Simulation summary

Calculations on the (001) facet of orthorhombic Zn6TiMg5 in Cmmm, #65 (terminated by a half-occupied layer of Mg, with 3 Zn beneath) with r²SCAN yield a tensile surface stress averaged over directions of 1.6 N/m. Calculations on rhombohedral TiPdF6 in R-3, #148 with HSE06 yield a calculated least direct gap of 4.15 eV. With HSE06, we obtain for tetragonal SnBeK2Se4 in I-4, #82 a calculated band gap of 2.62 eV. With r2SCAN+rVV10, we obtain for C9H19Cl2N3O5Pt in P-1 an electrons per atom (filled shells, C 2p) of 2.6, a band centre from the valence band top (filled shells, C 2p) of -4.51 eV, an electrons per atom (filled shells, O 2p) of 4.7, a band centre from the valence band top (filled shells, O 2p) of -3.09 eV, an electrons per atom (filled shells, Cl 3p) of 5.4 and a band centre from the valence band top (filled shells, Cl 3p) of -1.71 eV. Calculations on Ca4PtAgAu2 in R-3m with r²SCAN yield a calculated band gap with spin-orbit coupling of 0.00 eV. With r2SCAN with HSE06 band edges, we obtain for the crystalline HfNbC2/a-ZrO2 interface, interfacial oxygen 7 nm⁻² (remark: a learned potential made the glass; doubtful) a hole barrier of 4.188 eV. With r²SCAN, we obtain for rhombohedral PbSrTl2O6 in R3, #146 an electron mass (in the ab plane) of 0.20 m_e and an electron mass (along c) of 0.21 m_e. With r²SCAN, we obtain for monoclinic PtPdNd2O5 in Pm, #6 a shear modulus of 61 GPa and a Young's modulus of 162 GPa. With r2SCAN+rVV10 shifted to the HSE06 gap, we obtain for tetragonal HgTl4Br6 in P4/mnc, #128 a calculated onset above band gap of 0.51 eV, an onset of direct absorption at 10 per μm of 3.85 eV, a direct absorption at 589 nm of 0.00 per μm and an efficiency of an ideal solar cell 0.5 μm thick by direct absorption of 4.1 %. With HSE06, we obtain for rhombohedral Y3LaSr4Te8 in R-3m, #166 a calculated band gap of 0.00 eV. With r2SCAN+rVV10, we obtain for amorphous (Al2O3)0.333(CaO)0.667 (remark: a learned potential made the glass) a density of 2.982 g/cm³, a Young's modulus of 89.987 GPa, a mean coordination of the cations of 5.015, a mean bond length of 2.128 Å and a formation energy of -3.268 eV/atom. With r²SCAN, we obtain for hexagonal InV4C3 in P63/mmc, #194 an interband ε2 (0.5 eV) of 27, an interband ε2 (0.75 eV) of 28, an interband ε2 (1 eV) of 35, an interband ε2 (1.25 eV) of 57, an interband ε2 (1.5 eV) of 37 and an interband ε2 (2 eV) of 22. With r²SCAN, we obtain for tetragonal AuPdHf in I4mm, #107 an interband ε2 (0.5 eV) of 0.62, an interband ε2 (0.75 eV) of 4.0, an interband ε2 (1 eV) of 7.3, an interband ε2 (1.25 eV) of 16, an interband ε2 (1.5 eV) of 11 and an interband ε2 (2 eV) of 7.1. When unstrained CuGaSe2 (chalcopyrite, I-42d) is measured, the highest zone-centre phonon is 273 cm⁻¹ (single crystal, E mode, Raman). With PBEsol, we obtain for chalcopyrite copper gallium diselenide (+1.6% uniaxial deformation along [100]) (remark: without LO-TO splitting) a highest zone-center phonon frequency of 241 cm⁻¹. With BEEF-vdW, we obtain for tetragonal Mo2PbCaO8 in I-4, #82 a formation energy of -2.28 eV per atom. Calculations on tetragonal In3PdMg4 in P4/mmm, #123 with r²SCAN yield a colour CIELAB (L*) of 92, a colour CIELAB (a*) of -1, a colour CIELAB (b*) of 3 and a colour CIELAB (C*) of 3. Calculations on the (103) surface of CsAu2Zn2 in I4/mmm with r²SCAN (remark: perhaps lowered by a distortion) yield a surface energy of 0.32 J/m². With r²SCAN, we obtain for monoclinic VCsS2 in C2/c, #15 (remark: doubtful) a lowest optical phonon at the zone centre (negative if imaginary) of 44.70 cm⁻¹. With r2SCAN+rVV10, we obtain for Y6BeBr10 in P-1 a mean Bader charge (Y) of 1.69 e, a mean Bader charge (Be) of -2.33 e and a mean Bader charge (Br) of -0.78 e. With r2SCAN+rVV10, we obtain for tetragonal RuCu2O5 in P4mm, #99 a net magnetic moment of 0.00 μB per atom. With r²SCAN, we obtain for MoFe2 Laves phase in P63/mmc a mean Bader basin volume (Mo) of 15.7 Å³ and a mean Bader basin volume (Fe) of 11.7 Å³. With r2SCAN+rVV10 with HSE06 band edges, we obtain for ruthenium dioxide (101) deposited on calcium dialuminate (100) (remark: this method failed a lab check: a barrier's change between two metals on one substrate) an electron barrier of 3.55 eV and a hole barrier of 2.33 eV. With r2SCAN+rVV10, we obtain for cubic Rb6O5AsCl in F-43m, #216 an electrons per atom (filled shells, O 2p) of 5.2, a band centre from the valence band top (filled shells, O 2p) of -2.32 eV, an electrons per atom (filled shells, Cl 3p) of 5.8 and a band centre from the valence band top (filled shells, Cl 3p) of -3.08 eV. With MACE-MPA-0 (machine-learned potential), we obtain for orthorhombic InAuCu7 in Imm2, #44 a formation energy of 0.00 eV per atom. With PBEsol, we obtain for rhombohedral RuPdF6 in R-3, #148 a lowest optical phonon at the zone centre (negative if imaginary) of 131.9 cm⁻¹. With r²SCAN, we obtain for tetragonal Rh4Ni2Sc2C in I4/mmm, #139 an electrons per atom (filled shells, C 2p) of 3.2 and a band centre from the Fermi level (filled shells, C 2p) of -5.92 eV. With HSE06 + spin-orbit coupling, we obtain for holes in rhombohedral ZrSc3Ag3S8 in R-3m, #166 a highest power factor over relaxation time (300 K) of 32 ×10¹⁰ W/(m K² s), a highest power factor over relaxation time (600 K) of 63 ×10¹⁰ W/(m K² s) and a highest power factor over relaxation time (900 K) of 87 ×10¹⁰ W/(m K² s). With r²SCAN, we obtain for monoclinic RuNi6W2 in C2/m, #12 a field gradient Vzz (W) of -3.16 ×10²¹ V/m², a field gradient's asymmetry (W) of 0.52, a field gradient Vzz (Ru) of -6.21 ×10²¹ V/m², a field gradient's asymmetry (Ru) of 0.07, a quadrupole coupling size (Ru) of 69.0 MHz and a highest NQR line (Ru) of 20.7 MHz. With HSE06 with r2SCAN's spin-orbit shift, we obtain for the 2D heterostructure indium monoselenide/palladium diselenide a calculated lower sheet's gap of 2.25 eV and a calculated upper sheet's gap of 2.39 eV. With r2SCAN with HSE06 band edges, we obtain for the point defect Ge_Zr in monoclinic zirconia (defect formation energy minimized over growth conditions) (remark: further charges may be stable) a formation energy with Fermi level in mid gap of 1.45 eV. Calculations on rhombohedral HgAsP in R3m, #160 with r2SCAN and r2SCAN+rVV10 yield a static dielectric constant of 13.7. Calculations on tetragonal AlPO4 (aluminum phosphate) in I-4, #82 with derived from diffusion Monte Carlo on cohesion (with LDA's fixed nodes) and from the RPA on formation and cohesion (on r2SCAN's orbitals) yield a shortfall of the RPA's cohesive energy of 0.31 eV per atom.